First-principles data

| crystal | symmetry | functional | result |
|---|---|---|---|
| CaPdAuZn | R3m | PBEsol | unit cell volume (hexagonal axes) 239.2 Å³; number of formula units Z 3 |
| Zr₄CoCu | I422 | PBEsol | unit cell volume (12 atoms) 215.0 Å³; volume per atom 17.92 Å³ |